Calculated properties

r2SCAN meta-GGA gives Hf9W4Se (P63/mmc) a K0 of 141 GPa.
r2SCAN+rVV10 gives vacancy-ordered double perovskite cesium tellurium iodide a formation energy of -0.95 eV per atom.